Ti2RhPd (P4/mmm); r2SCAN meta-GGA; elastic constant (C11) 233 GPa; elastic constant (C12) 156 GPa; elastic constant (C13) 155 GPa; elastic constant (C33) 270 GPa; elastic constant (C44) 74.0 GPa; elastic constant (C66) 95.6 GPa
Mn2Co3Si (P-3m1); r2SCAN meta-GGA; energy of formation -0.36 eV per atom